Computed values

Calculations on Cu5Sn (space group F-43m) with r²SCAN, quasi-harmonic to first order, at constant pressure, with the electrons' part, if any yield a heat capacity at constant pressure at 300 K by r2SCAN of 153.6 J/(mol K).